Computed values

crystal	symmetry	method	result
La4PdN2	Cmcm	r²SCAN	electrons per atom (filled shells, N 2p) 3.9; band centre from the Fermi level (filled shells, N 2p) -2.86 eV
Cu6OF11	P1	r²SCAN	electrons per atom (filled shells, Cu 3d) 9.1; band centre from the valence band top (filled shells, Cu 3d) -2.34 eV; electrons per atom (filled shells, O 2p) 5.0; band centre from the valence band top (filled shells, O 2p) -2.68 eV; electrons per atom (filled shells, F 2p) 5.7; band centre from the valence band top (filled shells, F 2p) -4.52 eV
Ca4MgAl2	R-3m	r²SCAN	electrons per atom (filled shells, Al 3p) 3.7; band centre from the Fermi level (filled shells, Al 3p) -0.91 eV
MgVSi2O6	C2/c	r2SCAN+U	electrons per atom (filled shells, V 3d) 3.5; band centre from the valence band top (filled shells, V 3d) -0.88 eV; electrons per atom (filled shells, Si 3p) 0.9; band centre from the valence band top (filled shells, Si 3p) -7.69 eV; electrons per atom (filled shells, O 2p) 5.2; band centre from the valence band top (filled shells, O 2p) -5.95 eV
Hf10RuSb5	I422	r²SCAN	electrons per atom (filled shells, Hf 5d) 3.2; band centre from the Fermi level (filled shells, Hf 5d) -2.07 eV; electrons per atom (filled shells, Ru 4d) 7.3; band centre from the Fermi level (filled shells, Ru 4d) -2.59 eV; electrons per atom (filled shells, Sb 5s) 1.4; band centre from the Fermi level (filled shells, Sb 5s) -10.68 eV
MgPd3As2	C2/m	r²SCAN	electrons per atom (filled shells, Pd 4d) 9.2; band centre from the Fermi level (filled shells, Pd 4d) -3.47 eV; electrons per atom (filled shells, As 4s) 1.7; band centre from the Fermi level (filled shells, As 4s) -11.72 eV; electrons per atom (filled shells, As 4p) 3.8; band centre from the Fermi level (filled shells, As 4p) -4.16 eV
C16H20CuN4O6	P-1	r2SCAN+rVV10	electrons per atom (filled shells, N 2p) 3.3; band centre from the valence band top (filled shells, N 2p) -5.71 eV; electrons per atom (filled shells, H 1s) 0.6; band centre from the valence band top (filled shells, H 1s) -6.41 eV; electrons per atom (filled shells, Cu 3d) 9.3; band centre from the valence band top (filled shells, Cu 3d) -2.28 eV
Na2NpSe3	C2/m	r2SCAN+rVV10	electrons per atom (filled shells, Np 6d) 2.3; electrons per atom (filled shells, Np 5f) 3.9; band centre from the valence band top (filled shells, Np 5f) -0.68 eV; electrons per atom (filled shells, Se 4p) 4.7; band centre from the valence band top (filled shells, Se 4p) -1.59 eV
Pd2Cu3Zn	C2/m	r²SCAN	electrons per atom (filled shells, Pd 4d) 9.5; band centre from the Fermi level (filled shells, Pd 4d) -2.93 eV; electrons per atom (filled shells, Cu 3d) 9.8; band centre from the Fermi level (filled shells, Cu 3d) -2.80 eV; electrons per atom (filled shells, Zn 3d) 10; band centre from the Fermi level (filled shells, Zn 3d) -7.35 eV
Sr3Rh7Cu2	R-3m	r²SCAN	electrons per atom (filled shells, Rh 4d) 8.5; band centre from the Fermi level (filled shells, Rh 4d) -2.07 eV; electrons per atom (filled shells, Cu 3d) 9.7; band centre from the Fermi level (filled shells, Cu 3d) -2.67 eV
CsSbF6 (cesium hexafluoroantimonate)	R-3	r²SCAN	electrons per atom (filled shells, Cs 5p) 6.0; band centre from the valence band top (filled shells, Cs 5p) -3.01 eV; electrons per atom (filled shells, Sb 5s) 0.6; band centre from the valence band top (filled shells, Sb 5s) -6.37 eV; electrons per atom (filled shells, Sb 5p) 0.8; band centre from the valence band top (filled shells, Sb 5p) -3.20 eV
Ni2InGa2	P-3m1	r²SCAN	electrons per atom (filled shells, Ni 3d) 8.9; band centre from the Fermi level (filled shells, Ni 3d) -2.04 eV; electrons per atom (filled shells, In 5s) 1.1; band centre from the Fermi level (filled shells, In 5s) -6.41 eV; electrons per atom (filled shells, In 5p) 2.1; band centre from the Fermi level (filled shells, In 5p) -4.20 eV
jarosite-type KFe3(SeO4)2(OH)6	-	r2SCAN+U	electrons per atom (filled shells, Se 4p) 1.4; band centre from the valence band top (filled shells, Se 4p) -6.36 eV; electrons per atom (filled shells, O 2p) 5.0; band centre from the valence band top (filled shells, O 2p) -3.36 eV
C5H12MgN2O9	P-1	r2SCAN+rVV10	electrons per atom (filled shells, O 2p) 4.9; band centre from the valence band top (filled shells, O 2p) -4.07 eV
AgAl3	P2/c	r²SCAN	electrons per atom (filled shells, Ag 4d) 9.7; band centre from the Fermi level (filled shells, Ag 4d) -6.01 eV; electrons per atom (filled shells, Al 3p) 2.2; band centre from the Fermi level (filled shells, Al 3p) -4.44 eV
La2Ni2Al	C2/c	r²SCAN	electrons per atom (filled shells, Al 3p) 2.2; band centre from the Fermi level (filled shells, Al 3p) -2.16 eV
Ba2OTe	P4/nmm	r2SCAN+rVV10	electrons per atom (filled shells, Ba 5p) 5.9; band centre from the valence band top (filled shells, Ba 5p) -11.77 eV; electrons per atom (filled shells, O 2p) 5.4; band centre from the valence band top (filled shells, O 2p) -1.35 eV; electrons per atom (filled shells, Te 5s) 1.9; band centre from the valence band top (filled shells, Te 5s) -9.18 eV
Cs2Pb(SeO3)2	R-3m	r²SCAN	electrons per atom (filled shells, Cs 5p) 6.0; band centre from the valence band top (filled shells, Cs 5p) -7.12 eV; electrons per atom (filled shells, Pb 6s) 1.9; band centre from the valence band top (filled shells, Pb 6s) -5.62 eV; electrons per atom (filled shells, Pb 6p) 0.9; band centre from the valence band top (filled shells, Pb 6p) -3.56 eV
C16H10N2O3	P-1	r2SCAN+rVV10	electrons per atom (filled shells, N 2p) 3.2; band centre from the valence band top (filled shells, N 2p) -4.85 eV
Ti3NiAl3Si2	P-62m	r²SCAN	electrons per atom (filled shells, Ti 3d) 3.0; band centre from the Fermi level (filled shells, Ti 3d) -1.83 eV; electrons per atom (filled shells, Ni 3d) 8.9; band centre from the Fermi level (filled shells, Ni 3d) -2.68 eV; electrons per atom (filled shells, Al 3p) 2.4; band centre from the Fermi level (filled shells, Al 3p) -4.14 eV
InPuO4	Cmmm	r2SCAN+U	electrons per atom (filled shells, In 5s) 0.5; band centre from the valence band top (filled shells, In 5s) -5.43 eV; electrons per atom (filled shells, In 5p) 0.7; band centre from the valence band top (filled shells, In 5p) -3.68 eV; electrons per atom (filled shells, Pu 6d) 1.5; band centre from the valence band top (filled shells, Pu 6d) -3.45 eV
MnFeTe4	P2/m	r2SCAN+rVV10	electrons per atom (filled shells, Mn 3d) 5.5; band centre from the Fermi level (filled shells, Mn 3d) -3.44 eV; electrons per atom (filled shells, Fe 3d) 6.6; band centre from the Fermi level (filled shells, Fe 3d) -2.94 eV; electrons per atom (filled shells, Te 5s) 1.9; band centre from the Fermi level (filled shells, Te 5s) -11.44 eV
BaZnGe	P63/mmc	r²SCAN	electrons per atom (filled shells, Ba 5p) 6.0; band centre from the Fermi level (filled shells, Ba 5p) -13.76 eV; electrons per atom (filled shells, Zn 3d) 10; band centre from the Fermi level (filled shells, Zn 3d) -7.36 eV; electrons per atom (filled shells, Ge 4s) 1.7; band centre from the Fermi level (filled shells, Ge 4s) -8.07 eV
NbMn4Ir	F-43m	r²SCAN	electrons per atom (filled shells, Nb 4d) 4.4; band centre from the Fermi level (filled shells, Nb 4d) -2.49 eV; electrons per atom (filled shells, Mn 3d) 5.7; band centre from the Fermi level (filled shells, Mn 3d) -2.65 eV; electrons per atom (filled shells, Ir 5d) 8.0; band centre from the Fermi level (filled shells, Ir 5d) -3.03 eV